1. LiNb3O8 (space group No. 63), mobile electrons: r2SCAN + SOC 600 K Seebeck coefficient when doped to 1e+18 carriers per cubic centimeter -654 μV K⁻¹, 600 K Seebeck coefficient when doped to 1e+19 carriers per cubic centimeter -455 μV K⁻¹, 600 K Seebeck coefficient when doped to 1e+20 carriers per cubic centimeter -259 μV K⁻¹, 600 K Seebeck coefficient when doped to 1e+21 carriers per cubic centimeter -77 μV K⁻¹
2. CdInSbTe (space group No. 160), free holes: HSE06 + SOC 600 K Seebeck coefficient when doped to 1e+18 carriers per cubic centimeter 473 μV K⁻¹, 600 K Seebeck coefficient when doped to 1e+19 carriers per cubic centimeter 288 μV K⁻¹, 600 K Seebeck coefficient when doped to 1e+20 carriers per cubic centimeter 141 μV K⁻¹, 600 K Seebeck coefficient when doped to 1e+21 carriers per cubic centimeter 46 μV K⁻¹
3. NH4AgMoS4 (space group No. 82), mobile electrons: HSE06 + SOC 600 K Seebeck coefficient when doped to 1e+18 carriers per cubic centimeter -701 μV K⁻¹, 600 K Seebeck coefficient when doped to 1e+19 carriers per cubic centimeter -503 μV K⁻¹, 600 K Seebeck coefficient when doped to 1e+20 carriers per cubic centimeter -310 μV K⁻¹, 600 K Seebeck coefficient when doped to 1e+21 carriers per cubic centimeter -148 μV K⁻¹
4. CoAuSe2 (space group No. 166), mobile electrons: r2SCAN + SOC (remark: The undoped crystal's own electrons and holes change the coefficient by 10 μV/K or more up to 10²⁰ per cm³ at 300 K, up to 10²⁰ at 600 K and up to 10²¹ at 900 K, and the second set's often at heavier doping and lower temperature too. Those values hang on the overlap, and on giving electrons and holes the same relaxation time. r2SCAN can close a real gap. HSE06 gives these bands a gap of 0.36 eV) 600 K Seebeck coefficient when doped to 1e+18 carriers per cubic centimeter -87 μV K⁻¹, 600 K Seebeck coefficient when doped to 1e+19 carriers per cubic centimeter -89 μV K⁻¹, 600 K Seebeck coefficient when doped to 1e+20 carriers per cubic centimeter -104 μV K⁻¹, 600 K Seebeck coefficient when doped to 1e+21 carriers per cubic centimeter -96 μV K⁻¹
5. SrGa4O7 (space group Pmn21), holes: r2SCAN + SOC (remark: The holes are so heavy that they may hop rather than move in bands, which the calculation assumes) 600 K Seebeck coefficient when doped to 1e+18 carriers per cubic centimeter 790 μV K⁻¹, 600 K Seebeck coefficient when doped to 1e+19 carriers per cubic centimeter 591 μV K⁻¹, 600 K Seebeck coefficient when doped to 1e+20 carriers per cubic centimeter 392 μV K⁻¹, 600 K Seebeck coefficient when doped to 1e+21 carriers per cubic centimeter 191 μV K⁻¹
6. SrSnP (space group P4/nmm), holes: HSE06 + SOC 600 K Seebeck coefficient when doped to 1e+20 carriers per cubic centimeter -5 μV K⁻¹, 600 K Seebeck coefficient when doped to 1e+21 carriers per cubic centimeter -8 μV K⁻¹
7. Ba3CdTa2O9 (space group No. 164), free holes: HSE06 + SOC 600 K Seebeck coefficient when doped to 1e+18 carriers per cubic centimeter 821 μV K⁻¹, 600 K Seebeck coefficient when doped to 1e+19 carriers per cubic centimeter 623 μV K⁻¹, 600 K Seebeck coefficient when doped to 1e+20 carriers per cubic centimeter 426 μV K⁻¹, 600 K Seebeck coefficient when doped to 1e+21 carriers per cubic centimeter 233 μV K⁻¹
8. NaIO3 (space group Pnma), electrons: HSE06 + SOC 600 K Seebeck coefficient when doped to 1e+18 carriers per cubic centimeter -693 μV K⁻¹, 600 K Seebeck coefficient when doped to 1e+19 carriers per cubic centimeter -495 μV K⁻¹, 600 K Seebeck coefficient when doped to 1e+20 carriers per cubic centimeter -300 μV K⁻¹, 600 K Seebeck coefficient when doped to 1e+21 carriers per cubic centimeter -124 μV K⁻¹
9. CuAl3Se5 (space group No. 1), mobile electrons: HSE06 + SOC 600 K Seebeck coefficient when doped to 1e+18 carriers per cubic centimeter -438 μV K⁻¹, 600 K Seebeck coefficient when doped to 1e+19 carriers per cubic centimeter -261 μV K⁻¹, 600 K Seebeck coefficient when doped to 1e+20 carriers per cubic centimeter -155 μV K⁻¹, 600 K Seebeck coefficient when doped to 1e+21 carriers per cubic centimeter -53 μV K⁻¹
10. Sr2InTaO6 (space group No. 225), mobile electrons: r2SCAN + SOC 600 K Seebeck coefficient when doped to 1e+18 carriers per cubic centimeter -813 μV K⁻¹, 600 K Seebeck coefficient when doped to 1e+19 carriers per cubic centimeter -615 μV K⁻¹, 600 K Seebeck coefficient when doped to 1e+20 carriers per cubic centimeter -417 μV K⁻¹, 600 K Seebeck coefficient when doped to 1e+21 carriers per cubic centimeter -228 μV K⁻¹
11. KH3PO3F (space group No. 14), mobile electrons: HSE06 + SOC 600 K Seebeck coefficient when doped to 1e+18 carriers per cubic centimeter -715 μV K⁻¹, 600 K Seebeck coefficient when doped to 1e+19 carriers per cubic centimeter -517 μV K⁻¹, 600 K Seebeck coefficient when doped to 1e+20 carriers per cubic centimeter -319 μV K⁻¹, 600 K Seebeck coefficient when doped to 1e+21 carriers per cubic centimeter -127 μV K⁻¹
12. MgZn3Te4 (space group No. 121), mobile electrons: HSE06 + SOC 600 K Seebeck coefficient when doped to 1e+18 carriers per cubic centimeter -346 μV K⁻¹, 600 K Seebeck coefficient when doped to 1e+19 carriers per cubic centimeter -171 μV K⁻¹, 600 K Seebeck coefficient when doped to 1e+20 carriers per cubic centimeter -99 μV K⁻¹
13. HfZrTiNi3PdAs4 (space group Pm), electrons: HSE06 + SOC 600 K Seebeck coefficient when doped to 1e+18 carriers per cubic centimeter -9 μV K⁻¹, 600 K Seebeck coefficient when doped to 1e+19 carriers per cubic centimeter -10 μV K⁻¹, 600 K Seebeck coefficient when doped to 1e+20 carriers per cubic centimeter -21 μV K⁻¹, 600 K Seebeck coefficient when doped to 1e+21 carriers per cubic centimeter -72 μV K⁻¹
14. Na3MoO3N (space group Pmn21), holes: HSE06 + SOC (remark: The holes are so heavy that they may hop rather than move in bands, which the calculation assumes) 600 K Seebeck coefficient when doped to 1e+18 carriers per cubic centimeter 885 μV K⁻¹, 600 K Seebeck coefficient when doped to 1e+19 carriers per cubic centimeter 686 μV K⁻¹, 600 K Seebeck coefficient when doped to 1e+20 carriers per cubic centimeter 488 μV K⁻¹, 600 K Seebeck coefficient when doped to 1e+21 carriers per cubic centimeter 290 μV K⁻¹
15. Pd2GeO6 (space group No. 12), free holes: HSE06 + SOC 600 K Seebeck coefficient when doped to 1e+18 carriers per cubic centimeter 797 μV K⁻¹, 600 K Seebeck coefficient when doped to 1e+19 carriers per cubic centimeter 599 μV K⁻¹, 600 K Seebeck coefficient when doped to 1e+20 carriers per cubic centimeter 401 μV K⁻¹, 600 K Seebeck coefficient when doped to 1e+21 carriers per cubic centimeter 210 μV K⁻¹
16. YNb3S6 (space group P63/mcm), holes: HSE06 + SOC 600 K Seebeck coefficient when doped to 1e+18 carriers per cubic centimeter 519 μV K⁻¹, 600 K Seebeck coefficient when doped to 1e+19 carriers per cubic centimeter 325 μV K⁻¹, 600 K Seebeck coefficient when doped to 1e+20 carriers per cubic centimeter 159 μV K⁻¹, 600 K Seebeck coefficient when doped to 1e+21 carriers per cubic centimeter 72 μV K⁻¹
17. K2NiF4-type Sr2SnO4 (space group No. 139), free holes: r2SCAN + SOC 600 K Seebeck coefficient when doped to 1e+18 carriers per cubic centimeter 726 μV K⁻¹, 600 K Seebeck coefficient when doped to 1e+19 carriers per cubic centimeter 528 μV K⁻¹, 600 K Seebeck coefficient when doped to 1e+20 carriers per cubic centimeter 330 μV K⁻¹, 600 K Seebeck coefficient when doped to 1e+21 carriers per cubic centimeter 142 μV K⁻¹
18. BaSnF6 (space group No. 148), mobile electrons: HSE06 + SOC 600 K Seebeck coefficient when doped to 1e+18 carriers per cubic centimeter -522 μV K⁻¹, 600 K Seebeck coefficient when doped to 1e+19 carriers per cubic centimeter -326 μV K⁻¹, 600 K Seebeck coefficient when doped to 1e+20 carriers per cubic centimeter -146 μV K⁻¹, 600 K Seebeck coefficient when doped to 1e+21 carriers per cubic centimeter -39 μV K⁻¹
19. beta-Cd3TeO6, free holes: HSE06 + SOC 600 K Seebeck coefficient when doped to 1e+18 carriers per cubic centimeter 818 μV K⁻¹, 600 K Seebeck coefficient when doped to 1e+19 carriers per cubic centimeter 619 μV K⁻¹, 600 K Seebeck coefficient when doped to 1e+20 carriers per cubic centimeter 421 μV K⁻¹, 600 K Seebeck coefficient when doped to 1e+21 carriers per cubic centimeter 224 μV K⁻¹
20. CaNb2O6 (space group No. 55), mobile electrons: HSE06 + SOC 600 K Seebeck coefficient when doped to 1e+18 carriers per cubic centimeter -588 μV K⁻¹, 600 K Seebeck coefficient when doped to 1e+19 carriers per cubic centimeter -390 μV K⁻¹, 600 K Seebeck coefficient when doped to 1e+20 carriers per cubic centimeter -202 μV K⁻¹, 600 K Seebeck coefficient when doped to 1e+21 carriers per cubic centimeter -68 μV K⁻¹
21. Ag2SeF6 (space group C2/m), holes: r2SCAN + SOC 600 K Seebeck coefficient when doped to 1e+18 carriers per cubic centimeter 677 μV K⁻¹, 600 K Seebeck coefficient when doped to 1e+19 carriers per cubic centimeter 479 μV K⁻¹, 600 K Seebeck coefficient when doped to 1e+20 carriers per cubic centimeter 284 μV K⁻¹, 600 K Seebeck coefficient when doped to 1e+21 carriers per cubic centimeter 114 μV K⁻¹
22. corundum-type In2O3 (space group No. 167), free holes: r2SCAN + SOC 600 K Seebeck coefficient when doped to 1e+18 carriers per cubic centimeter 886 μV K⁻¹, 600 K Seebeck coefficient when doped to 1e+19 carriers per cubic centimeter 688 μV K⁻¹, 600 K Seebeck coefficient when doped to 1e+20 carriers per cubic centimeter 490 μV K⁻¹, 600 K Seebeck coefficient when doped to 1e+21 carriers per cubic centimeter 294 μV K⁻¹
23. MgHfF6 (space group No. 225), free holes: r2SCAN + SOC 600 K Seebeck coefficient when doped to 1e+18 carriers per cubic centimeter 875 μV K⁻¹, 600 K Seebeck coefficient when doped to 1e+19 carriers per cubic centimeter 677 μV K⁻¹, 600 K Seebeck coefficient when doped to 1e+20 carriers per cubic centimeter 478 μV K⁻¹, 600 K Seebeck coefficient when doped to 1e+21 carriers per cubic centimeter 279 μV K⁻¹
24. HgVO3 (space group No. 2), mobile electrons: r2SCAN + SOC 600 K Seebeck coefficient when doped to 1e+18 carriers per cubic centimeter -724 μV K⁻¹, 600 K Seebeck coefficient when doped to 1e+19 carriers per cubic centimeter -526 μV K⁻¹, 600 K Seebeck coefficient when doped to 1e+20 carriers per cubic centimeter -330 μV K⁻¹, 600 K Seebeck coefficient when doped to 1e+21 carriers per cubic centimeter -147 μV K⁻¹
25. Cs2H6TeO6Cl2 (space group No. 14), mobile electrons: r2SCAN + SOC 600 K Seebeck coefficient when doped to 1e+18 carriers per cubic centimeter -566 μV K⁻¹, 600 K Seebeck coefficient when doped to 1e+19 carriers per cubic centimeter -369 μV K⁻¹, 600 K Seebeck coefficient when doped to 1e+20 carriers per cubic centimeter -181 μV K⁻¹, 600 K Seebeck coefficient when doped to 1e+21 carriers per cubic centimeter -34 μV K⁻¹
26. NdOBr (space group No. 129), mobile electrons: r2SCAN + SOC 600 K Seebeck coefficient when doped to 1e+18 carriers per cubic centimeter -765 μV K⁻¹, 600 K Seebeck coefficient when doped to 1e+19 carriers per cubic centimeter -567 μV K⁻¹, 600 K Seebeck coefficient when doped to 1e+20 carriers per cubic centimeter -369 μV K⁻¹, 600 K Seebeck coefficient when doped to 1e+21 carriers per cubic centimeter -182 μV K⁻¹
27. ZnSeO4 (space group Cmcm), holes: HSE06 + SOC 600 K Seebeck coefficient when doped to 1e+18 carriers per cubic centimeter 730 μV K⁻¹, 600 K Seebeck coefficient when doped to 1e+19 carriers per cubic centimeter 532 μV K⁻¹, 600 K Seebeck coefficient when doped to 1e+20 carriers per cubic centimeter 336 μV K⁻¹, 600 K Seebeck coefficient when doped to 1e+21 carriers per cubic centimeter 157 μV K⁻¹
28. Mg3CrN4 (space group No. 31), mobile electrons: r2SCAN + SOC 600 K Seebeck coefficient when doped to 1e+18 carriers per cubic centimeter -799 μV K⁻¹, 600 K Seebeck coefficient when doped to 1e+19 carriers per cubic centimeter -601 μV K⁻¹, 600 K Seebeck coefficient when doped to 1e+20 carriers per cubic centimeter -403 μV K⁻¹, 600 K Seebeck coefficient when doped to 1e+21 carriers per cubic centimeter -206 μV K⁻¹
29. C16H14CdN6S4 (space group P-1), holes: HSE06 + SOC (remark: The holes are so heavy that they may hop rather than move in bands, which the calculation assumes) 600 K Seebeck coefficient when doped to 1e+18 carriers per cubic centimeter 780 μV K⁻¹, 600 K Seebeck coefficient when doped to 1e+19 carriers per cubic centimeter 582 μV K⁻¹, 600 K Seebeck coefficient when doped to 1e+20 carriers per cubic centimeter 384 μV K⁻¹, 600 K Seebeck coefficient when doped to 1e+21 carriers per cubic centimeter 187 μV K⁻¹
30. Ruddlesden-Popper Ba4Zr3S10 (space group No. 139), mobile electrons: HSE06 + SOC 600 K Seebeck coefficient when doped to 1e+18 carriers per cubic centimeter -504 μV K⁻¹, 600 K Seebeck coefficient when doped to 1e+19 carriers per cubic centimeter -306 μV K⁻¹, 600 K Seebeck coefficient when doped to 1e+20 carriers per cubic centimeter -120 μV K⁻¹